{"formula": "orthorhombic Ni1 O5 Te2", "sg": "No. 62", "xc": "r²SCAN+U", "m*h,b [m_0]": 2.1, "hole effective mass along [100] [m_0]": 2.2}
{"formula": "triclinic Ca3 O12 Si3 V2", "sg": "No. 2", "xc": "r²SCAN+U", "effective hole mass along a direction 10° from the a axis [m_0]": 5.6, "effective mass of holes at 9° to the ab-plane normal [m_0]": 9.3, "hole mass mh at 14° off the b-axis [m_0]": 11}